Computed values

DFT (r2SCAN) run on Ni33O32 [P-42m] finished: magnetic moment per formula unit = 0.00 μB
DFT (r2SCAN) run on monoclinic IrNi₆ [C2/m] finished: magnetic moment per formula unit = 5.37 μB
DFT (r2SCAN) run on orthorhombic Mn₂NSe [Cmcm] (remark: the magnetic order is undecided) finished: magnetic moment per formula unit = 0.00 μB
r2SCAN+rVV10 run on rhombohedral Zr₃C₂ [R3̄m] finished: magnetic moment per formula unit = 0.00 μB